DFT results

## olivine Tm<sub>2</sub>ZnS<sub>4</sub>
DFT-r2SCAN results
mean Bader charge on thulium atoms: 2.02 e
mean Bader charge on zinc atoms: 0.95 e
mean Bader charge on sulfur atoms: -1.25 e

## LaYPtAu (Amm2)
DFT-r2SCAN results
shortest La–Pt bond length: 2.91 Å
shortest Pt–Au bond length: 3.00 Å
shortest Y–Au bond length: 3.02 Å

## (11-20)-oriented Ca<sub>4</sub>RuO<sub>6</sub> surface (R-3c, no. 167)
DFT-r2SCAN results
surface ionization potential: 2.84 eV

## Ti<sub>4</sub>SiC<sub>2</sub>Sb (P-6m2, no. 187)
DFT-r2SCAN results
bulk modulus B<sub>0</sub>: 159 GPa

## Zr<sub>5</sub>Bi<sub>4</sub> (I4/m, no. 87)
r2SCAN+rVV10 results
enthalpy of formation: -0.41 eV per atom

## BaSr<sub>14</sub>La (P4/mmm, no. 123)
DFT-r2SCAN results
Ba 5d partial density of states at the Fermi level per eV per Ba atom: 0.82
Sr 4d partial density of states at the Fermi level per eV per Sr atom: 0.57
La 5d partial density of states at the Fermi level per eV per La atom: 1.82
La 4f partial density of states at the Fermi level per eV per La atom: 0.14

## tricalcium aluminate (I4/mmm, no. 139), at 600 K
DFT-r2SCAN results
median mean free path of heat carriers: 1.9 nm
median group velocity of heat-carrying phonons: 4.5 km s⁻¹
median phonon lifetime (heat-carrying modes): 0.48 ps

## Mg<sub>4</sub>Rh<sub>5</sub>Ge (P4/mmm, no. 123)
BLYP results
DOS near E<sub>F</sub> (about ±0.2 eV): 0.423 states/eV per atom